Computed values

compound & space group & functional & result \\
\hline
Be2 Fe1 O10 Si2 Y2 & P2$_1$/c, no. 14 & r2SCAN+U & field gradient Vzz (Fe) 9.22 ×10²¹ V/m²; field gradient's asymmetry (Fe) 0.67; field gradient Vzz (Si) -2.00 ×10²¹ V/m²; field gradient's asymmetry (Si) 0.53 \\
Sc4MgAgGa2 & R-3m & r2SCAN meta-GGA & field gradient Vzz (Mg) -0.38 ×10²¹ V/m²; field gradient's asymmetry (Mg) 0.00; quadrupole coupling size (Mg) 1.81 MHz; highest NQR line (Mg) 0.544 MHz; field gradient Vzz (Ag) 2.63 ×10²¹ V/m²; field gradient's asymmetry (Ag) 0.00 \\
Fe1 Ni1 Y2 & Amm2, no. 38 & r2SCAN meta-GGA & field gradient Vzz (Fe) 5.79 ×10²¹ V/m²; field gradient's asymmetry (Fe) 0.72; field gradient Vzz (Ni) -3.08 ×10²¹ V/m²; field gradient's asymmetry (Ni) 0.22; quadrupole coupling size (Ni) 12.1 MHz; highest NQR line (Ni) 6.07 MHz \\
C2 N2 O1 Sc6 & C2/m, no. 12 & r2SCAN meta-GGA & field gradient Vzz (N) -0.65 ×10²¹ V/m²; field gradient's asymmetry (N) 0.08; quadrupole coupling size (N) 0.320 MHz; highest NQR line (N) 0.246 MHz \\
dinickel germanide & P$\bar{1}$, no. 2 & r2SCAN meta-GGA & field gradient Vzz (Ge) -8.17 ×10²¹ V/m²; field gradient's asymmetry (Ge) 0.35; quadrupole coupling size (Ge) 38.7 MHz; highest NQR line (Ge) 6.39 MHz \\
Bi1 Nb1 Se1 & C2/m, no. 12 & r2SCAN meta-GGA & field gradient Vzz (Bi) -66.2 ×10²¹ V/m²; field gradient's asymmetry (Bi) 0.49; quadrupole coupling size (Bi) 676 MHz; highest NQR line (Bi) 110 MHz; field gradient Vzz (Nb) 2.61 ×10²¹ V/m²; field gradient's asymmetry (Nb) 0.04 \\
theophrastite (nickel(II) hydroxide) & - & r2SCAN+U+rVV10 & field gradient Vzz (Ni) 0.67 ×10²¹ V/m²; field gradient's asymmetry (Ni) 0.00; quadrupole coupling size (Ni) 2.61 MHz; highest NQR line (Ni) 1.30 MHz; field gradient Vzz (O) 11.5 ×10²¹ V/m²; field gradient's asymmetry (O) 0.00 \\
Ga1 Mg4 Pt5 & P4/mmm, no. 123 & r2SCAN meta-GGA & field gradient Vzz (Ga) -2.24 ×10²¹ V/m²; field gradient's asymmetry (Ga) 0.00; quadrupole coupling size (Ga) 9.26 MHz; highest NQR line (Ga) 4.63 MHz \\